Sr2UMnO6 (Fm-3m) by PBEsol => magnetic moment 5.0 μB per formula unit
Rb4Ni3ZnF12 (Im-3m) by PBE+U (remark: another spin order may be lower) => total magnetic moment per formula unit 2.0 μB
KRhCd3 (Cmmm) by r2SCAN => net moment 0.00 μB per formula unit
AgErS2 (R-3m) by PBEsol (remark: another spin order may be lower) => total spin moment 2.90 μB per formula unit
RaSrGdBiO6 (C2/c) by r2SCAN => magnetic moment 0.00 μB/formula unit
NaFeP2O7 (P21) by PBE+U => magnetic moment 0.00 μB/formula unit
Zr2PCl2 (R-3m) by optB86b-vdW => total magnetic moment 0.00 μB per formula unit
La2TaSbO8 (P2) by HSE06 => net magnetic moment 0.00 μB per formula unit
BaPrAlO4 (Fmm2) by PBEsol+SOC (remark: another spin order may be lower) => net moment 1.95 μB/formula unit
LaBiSb (Cmcm) by r2SCAN+D4 => magnetic moment 0.00 μB per formula unit
Nb2Ir2BeGa2 (P-4m2) by r2SCAN => net moment 0.00 μB/formula unit
KIF6 (R3) by r2SCAN => net moment 0.00 μB/formula unit
Na2LiAlH6 (P21/c) by r2SCAN => magnetic moment 0.00 μB per formula unit
NiHgF3 (Pm-3m) by WC (remark: another spin order may be lower) => magnetic moment 2.07 μB/formula unit
AcFeMoO6 (P4/nmm) by r2SCAN+U => total magnetic moment per formula unit 0.00 μB
Li6Fe2O7 (P-1) by r2SCAN+U => total spin moment 0.00 μB/formula unit
BaNdMn2O6 (P4/mmm) by OFR2 (remark: doubtful: the cell isn't fully relaxed; other calculations of this phase find no net moment) => net magnetic moment per formula unit 10.0 μB
YbCr4Al8 (I4/mmm) by r2SCAN => net magnetic moment per formula unit 0.00 μB
Mn2Ga5 (P4/mbm) by HSE06 => total magnetic moment 6.75 μB per formula unit
NiAs-type rhodium monotelluride by vdW-DF-cx => magnetic moment 0.00 μB/formula unit
Ag5FeF8 (R-3m) by r2SCAN (remark: another spin order may be lower) => net moment per formula unit 5.00 μB
NaBiTe2 (C2/c) by r2SCAN+rVV10 => net moment 0.00 μB per formula unit
Co3NiBe4 (Im-3m) by r2SCAN (remark: the magnetic order is undecided) => magnetic moment 0.00 μB/formula unit
BeGa2SnO6 (Pnma) by HSE06 => net magnetic moment 0.00 μB/formula unit
DyNiB4 (I4/mmm) by r2SCAN (remark: 4f moments left out) => net magnetic moment 0.00 μB/formula unit
CoPd (R-3m) by PBE => net moment 2.17 μB per formula unit
TaNbN2 (P-6m2) by r2SCAN => total spin moment 0.00 μB/formula unit
Fr2Hg2F7 (C2/m) by r2SCAN => total spin moment 0.00 μB per formula unit
Mn2GeTe4 (I-42m) by PBEsol => total magnetic moment per formula unit 0.00 μB
half-Heusler TiCoSn by BLYP => magnetic moment per formula unit 0.8 μB
tsumoite (bismuth monotelluride) by vdW-DF-cx => total magnetic moment 0.00 μB per formula unit
normal spinel magnesium orthotitanate (Fd-3m) by r2SCAN+U => net magnetic moment per formula unit 0.00 μB